Computed values

Formula & Symmetry & Case & Theory & Remark & Result & lab value \\
\hline
CNNb2Zr2 & P2/m, No. 10 & - & HSEsol & - & cell volume per atom 14.7 Å³/atom & - \\
D03 TaW3 & - & calculated at 600 K & r2SCAN & - & frequency at which the normalised accumulated lattice thermal conductivity reaches 50% 125 cm⁻¹; frequency at which the normalised accumulated lattice thermal conductivity reaches 90% 172 cm⁻¹ & - \\
LiO4SnV & Imma, No. 74 & - & r2SCAN+U+rVV10 & - & largest site-resolved magnetic moment 1.54 μB; magnetization 0.00 T; energy by which FM order is favored over the best competing order -7 meV per magnetic atom & - \\
N3WY & C2/m, No. 12 & - & r2SCAN & - & E_coh with spin-orbit coupling 6.35 eV per atom & - \\
YZr2Fe & Immm & - & r2SCAN & - & Y-4d N(EF) per eV per Y atom 0.46; Zr-4d N(EF) per eV per Zr atom 0.71; Fe-3d N(EF) per eV per Fe atom 0.70 & - \\
NiAs-type ScTe & P63/mmc & - & r2SCAN+rVV10 & - & Sc-3d N(EF) per eV per Sc atom 1.17; Te-5s N(EF) per eV per Te atom 0.003; Te-5p N(EF) per eV per Te atom 0.037 & - \\
AuBiOS & C2/m, No. 12 & n-type conduction & r2SCAN + spin-orbit coupling & The undoped crystal's own electrons and holes change the coefficient by 10 μV/K or more up to 10¹⁹ per cm³ at 300 K, up to 10²⁰ at 600 K and up to 10²⁰ at 900 K, and the second set's often at heavier doping and lower temperature too. Those values, of which some even have their sign reversed, hang on the overlap, and on giving electrons and holes the same relaxation time. r2SCAN can close a real gap. HSE06 gives these bands a gap of 0.03 eV & (PF/τ)_max (300 K) 1.8 ×10¹⁰ W/(m K² s); (PF/τ)_max (600 K) 7.4 ×10¹⁰ W/(m K² s); (PF/τ)_max (900 K) 17 ×10¹⁰ W/(m K² s) & - \\
As4SiSnZn2 & I-42m, No. 121 & calculated at 300 K & r2SCAN & - & frequency at which the normalised accumulated lattice thermal conductivity reaches 50% 44 cm⁻¹; frequency at which the normalised accumulated lattice thermal conductivity reaches 90% 98 cm⁻¹ & - \\
AgIn5Te8 & F-43m, No. 216 & - & r2SCAN+rVV10 & - & small-sphere absorption in water over the 400–700 nm range 6.2 μm²/μm³; small-sphere absorption in water over the 700–1350 nm range 2.1 μm²/μm³ & - \\
fluorite-type F2Mg & - & - & r2SCAN & - & Hill-averaged shear modulus GH 42.39 GPa; Hill Young's modulus EH 114.1 GPa; elastic stiffness coefficient c11 310.0 GPa; elastic stiffness coefficient c12 29.99 GPa; elastic stiffness coefficient c44 13.28 GPa & F2Mg (P42/mnm): shear modulus 53.9 GPa, Young's modulus 114 GPa (298 K, Irtran 1) \\
Be6Fe8OsSi9 & Cmmm, No. 65 & - & r2SCAN & - & net magnetic moment μ 0.00 μ_B/atom & - \\
TiPtSi & F-43m & -0.5% biaxial strain in the (001) plane & PBEsol & - & lowest zone-center optical phonon frequency (negative if imaginary) 260.1 cm⁻¹; direction-averaged lattice contribution to the thermal conductivity at 300 K 32.83 W/m-K; lattice thermal conductivity perpendicular to the c axis at 300 K 32.76 W/m-K; lattice thermal conductivity κL along c at 300 K 32.95 W/m-K; mean phonon thermal conductivity κph at 300 K, excluding phonon-isotope scattering 34.41 W/m-K & - \\